At the r2SCAN level, Zr2Rh5Ir intermetallic (Pbam) shows a reflectivity at 450 nm of 55 %, a reflectivity at 550 nm of 45 %, a reflectivity at 633 nm of 64 % and a reflectivity at 650 nm of 64 %.
According to HSE06, SrCo2Sn2 intermetallic (I4/mmm) has a V/N of 20.8 Å^3/atom.
According to r2SCAN, the molybdenum iridium silicide MoIr2Si3 (Pmc2_1) has an electric field gradient (EFG) V_zz at molybdenum nuclei of -1.88 ×10²¹ V/m², a size of the Mo NMR quadrupolar coupling C_Q of 1.00 MHz and a highest Mo NQR frequency of 0.272 MHz.
According to r2SCAN, PbCuF5 (C2/c) has a V/N of 15.4 Å^3/atom.